DFT results

formula & space group & method & result \\
\hline
CsCl-type CdGd & Pm-3m, cubic & SevenNet-l3i5 (machine-learned potential) & volume of the unit cell 54.61 Å³; number of formula units Z 1 \\
NbW2Al5 & P4/mmm & PET-MAD-S 1.6 (machine-learned potential) & cell volume V 123.8 Å³; number of atoms in the cell 8 \\
tetragonal S$_2$ScSr & P4/mmm, tetragonal & r²SCAN & unit cell volume 89.66 Å³; number of formula units Z 1 \\
orthorhombic O$_{11}$Sr$_4$Ti$_4$ & Amm2, orthorhombic & r²SCAN & unit cell volume 484.0 Å³; number of atoms in the cell 38 \\
cubic BiIn$_4$Sb$_3$ & P-43m, cubic & PBEsol+D3 & unit cell volume 280.6 Å³; number of atoms in the cell 8 \\
cubic Ga$_2$OSc$_6$ & Fm-3m, cubic & r²SCAN & cell volume (36 atoms) 667.8 Å³; volume per atom 18.55 Å³ \\
orthorhombic Li$_2$S$_3$Si & Cmc2$_1$, orthorhombic & HSE & unit-cell volume 469.0 Å³; number of atoms in the cell 24 \\
orthorhombic Ta$_4$Zr & Fmmm, orthorhombic & r²SCAN & volume of the unit cell (20 atoms) 378.3 Å³ \\
hexagonal BePtZr & P-62m, hexagonal & r²SCAN & volume of the conventional unit cell (Z = 3) 134.2 Å³ \\
HfMn4Zn & F-43m & r²SCAN & unit cell volume (Z = 4) 352.6 Å³; volume per atom 14.69 Å³ \\
γ-AlTi & - & GGA-PBEsol & unit cell volume (2 atoms) 31.50 Å³; volume per atom 15.75 Å³ \\
α-BLiO$_2$ & - & r²SCAN & unit cell volume 147.1 Å³; number of formula units Z 4 \\